Calculated properties

At the r²SCAN level, Pd2Au7In3 (P4/mmm) shows a net spin moment of 0.00 Bohr magnetons per atom.